Compound	Symmetry	Functional	Result
NaZr2NbN4	Cmmm	hybrid DFT (HSE06)	unit cell volume (Z = 2) 184.8 Å³
monoclinic B2CsF7	P21/m, monoclinic	r2SCAN0	unit cell volume 344.2 Å³; number of formula units Z 2; volume per atom 17.21 Å³
orthorhombic BaBr3Tl	Pnma, orthorhombic	DFT (r2SCAN)	unit cell volume 739.6 Å³; number of formula units Z 4
cubic Ga12GdMg16	I-43m, cubic	PBE+U	unit cell volume 1165 Å³; number of atoms in the cell 58; volume per atom 20.08 Å³
monoclinic NbPtSe2Te2	Pm, monoclinic	r2SCAN+D3(BJ)	unit cell volume (Z = 1) 146.3 Å³
monoclinic ordered Bi2Se2.5S0.5	C2/m, monoclinic	r2SCAN+rVV10	unit cell volume (20 atoms) 594.4 Å³; volume per atom 29.72 Å³
monoclinic C4H4Cl2HgN2	C2/c, monoclinic	MACE-MPA-0+D3(BJ) (machine-learned potential)	unit cell volume (Z = 4) 732.7 Å³; volume per atom 14.09 Å³
tetragonal PbTe3Zr	P4mm, tetragonal	DFT-PBE	unit cell volume 195.9 Å³; number of formula units Z 1
tetragonal MgPd2Sb2Zr	I-42d, tetragonal	DFT (r2SCAN)	unit cell volume (24 atoms) 509.5 Å³
triclinic Br47Cu8IMoTl23	P1, triclinic	r2SCAN+U+rVV10	unit cell volume 2342 Å³; number of atoms in the cell 80; volume per atom 29.28 Å³
orthorhombic O3PdRa2	Immm, orthorhombic	DFT (r2SCAN)	unit cell volume (12 atoms) 226.4 Å³
cubic F3PdTl	Pm-3m, cubic	DFT (r2SCAN)	unit cell volume (Z = 1) 79.50 Å³
SnTe	F-43m	PET-OMAD-S (machine-learned potential)	unit cell volume 354.7 Å³; number of formula units Z 4
CaPtGa4	Cmcm	DFT (r2SCAN)	unit cell volume 443.3 Å³; number of atoms in the cell 24; volume per atom 18.47 Å³
hexagonal Hg2Th	P63/mmc, hexagonal	DFT (r2SCAN)	unit cell volume (Z = 2) 155.3 Å³
hexagonal Al3Hf2Pd	P63/mmc, hexagonal	DFT (r2SCAN)	unit cell volume 202.6 Å³; number of atoms in the cell 12; volume per atom 16.88 Å³
hexagonal tungsten mononitride	P63/mmc, hexagonal	MACE-MPA-0 (machine-learned potential)	unit cell volume 39.78 Å³; number of atoms in the cell 4
TiAs	P63/mmc	PET-OMat-S (machine-learned potential)	unit cell volume 139.6 Å³; number of formula units Z 4
triclinic CdGeLi2S2Se2	P1, triclinic	DFT-PBEsol	unit cell volume 181.6 Å³; number of formula units Z 1; volume per atom 22.70 Å³
trigonal ordered SnS1.5Se0.5	P-3m1, trigonal	MACE-MPA-0+D3(BJ) (machine-learned potential)	unit cell volume 275.2 Å³; number of atoms in the cell 12
tetragonal AlCuMg2S4	I-4, tetragonal	AM05	unit cell volume (16 atoms) 324.8 Å³
C2NS2Cl3	P-1	r2SCAN+D4	unit cell volume (Z = 2) 332.8 Å³; volume per atom 20.80 Å³
tetragonal ordered Mg0.5Cd0.5O	P4/nmm, tetragonal	rev-vdW-DF2	unit cell volume (8 atoms) 93.14 Å³
trigonal CaH6LaNa	P3, trigonal	HISS	unit cell volume (Z = 1) 114.2 Å³